With PET-OMat-S (machine-learned potential), we obtain for LaCoInGaBi [Pmmm] (1 + 1 superlattice) a heat of formation of -0.4 eV atom⁻¹.

With r2SCAN+U, we obtain for SrCo2GeO6 [C2/c] a heat of formation of -1.9 eV atom⁻¹.

With DFT-LDA, we obtain for BaNiCu [P-6m2] a heat of formation of 0.1 eV atom⁻¹.

Calculations on Co2Ge3O8 [Pmn21] with r2SCAN+U yield a heat of formation of -1.7 eV atom⁻¹.